DFT results

Q: What does r2SCAN+rVV10 give for Sr4Ga8Ge15 [I-42m]?
A: The unit cell volume (54 atoms) is 1191 Å³ and the volume per atom is 22.05 Å³.

Q: What does PET-OMat-S (machine-learned potential) give for orthorhombic InAl3N4 [Amm2, orthorhombic]?
A: The unit-cell volume is 190.6 Å³ and the number of formula units Z is 2.

Q: What does r2SCAN+rVV10 give for Cu3TaTeS3 [R3m]?
A: The unit cell volume (hexagonal axes, 24 atoms) is 515.8 Å³ and the volume per atom is 21.49 Å³.

Task: estimate the r2SCAN result for trigonal VWCN [P3m1, trigonal].
Answer: unit cell volume (4 atoms) 38.31 Å³ and volume per atom 9.576 Å³

Task: estimate the PBEsol result for monoclinic VCuBr2F [P2/m, monoclinic].
Answer: conventional cell volume (Z = 1) 95.34 Å³

Q: What does PBEsol give for rhombohedral CaMg4Sc [R3m, rhombohedral]?
A: The volume of the unit cell (hexagonal axes, Z = 3) is 451.2 Å³.

Task: estimate the PBEsol result for orthorhombic Ti2MoIr3Si3 [Amm2, orthorhombic].
Answer: conventional cell volume (Z = 2) 255.4 Å³

Q: What does HISS give for Ti3ReCo2 [P4/mmm]?
A: The conventional cell volume is 80.96 Å³ and the number of atoms in the cell is 6.

Q: What does r2SCAN+rVV10 give for orthorhombic DyCrB4 [Pbam, orthorhombic]?
A: The volume of the conventional unit cell is 233.8 Å³ and the number of formula units Z is 4.

Task: estimate the PBEsol result for tetragonal BeCdSi2As4 [I-4, tetragonal].
Answer: unit cell volume (Z = 2) 337.7 Å³

Q: What does r2SCAN give for rhombohedral ordered Mg0.2Zn0.8Te [R-3m, rhombohedral]?
A: The unit-cell volume (hexagonal axes) is 723.0 Å³ and the number of atoms in the cell is 30.

Task: estimate the PET-MAD-S 1.6 (machine-learned potential) result for orthorhombic Bi2GeO5 [Cmc2_1, orthorhombic].
Answer: conventional cell volume (Z = 4) 470.6 Å³